First-principles data

With r2SCAN+U, we obtain for ZnCoSnO₄ [#74] (absolute temperature 300 K) a frequency ω at which the normalized cumulative κ<sub>L</sub> of 100 nm grains reaches 50% of 87 cm-1 and a frequency ω at which the normalized cumulative κ<sub>L</sub> of 100 nm grains reaches 90% of 237 cm-1.

Calculations on SnLa<sub>2</sub>S<sub>5</sub> [#55] (T = 600 K) with r2SCAN yield a frequency ω at which the normalized cumulative κ<sub>L</sub> of 100 nm grains reaches 50% of 68 cm-1 and a frequency ω at which the normalized cumulative κ<sub>L</sub> of 100 nm grains reaches 90% of 168 cm-1.

Calculations on PdNa<sub>2</sub>O<sub>3</sub> [#12] (T = 600 K) with r2SCAN yield a frequency ω at which the normalized cumulative κ<sub>L</sub> of 100 nm grains reaches 50% of 104 cm-1 and a frequency ω at which the normalized cumulative κ<sub>L</sub> of 100 nm grains reaches 90% of 247 cm-1.

Calculations on Sc3SnS6 [R-3] (at 300 K) with r2SCAN yield a frequency ω at which the normalized cumulative κ<sub>L</sub> of 100 nm grains reaches 50% of 54 cm-1 and a frequency ω at which the normalized cumulative κ<sub>L</sub> of 100 nm grains reaches 90% of 185 cm-1.

With r2SCAN, we obtain for Sr2Bi2O2Se3 [C2/m] (at 600 K) a frequency ω at which the normalized cumulative κ<sub>L</sub> of 100 nm grains reaches 50% of 44 cm-1 and a frequency ω at which the normalized cumulative κ<sub>L</sub> of 100 nm grains reaches 90% of 323 cm-1.

With r2SCAN, we obtain for Nb<sub>2</sub>ZrZnO<sub>8</sub> [#3] (T = 300 K) a frequency ω at which the normalized cumulative κ<sub>L</sub> of 100 nm grains reaches 50% of 80 cm-1 and a frequency ω at which the normalized cumulative κ<sub>L</sub> of 100 nm grains reaches 90% of 290 cm-1.

With r2SCAN, we obtain for Fe<sub>2</sub>Nd<sub>2</sub>O<sub>3</sub>Se<sub>2</sub> [#139] (T = 600 K) a frequency ω at which the normalized cumulative κ<sub>L</sub> of 100 nm grains reaches 50% of 92 cm-1 and a frequency ω at which the normalized cumulative κ<sub>L</sub> of 100 nm grains reaches 90% of 411 cm-1.

With r2SCAN+rVV10, we obtain for Nd<sub>4</sub>N<sub>2</sub>Te<sub>3</sub> [#62] (T = 300 K) a frequency ω at which the normalized cumulative κ<sub>L</sub> of 100 nm grains reaches 50% of 42 cm-1 and a frequency ω at which the normalized cumulative κ<sub>L</sub> of 100 nm grains reaches 90% of 414 cm-1.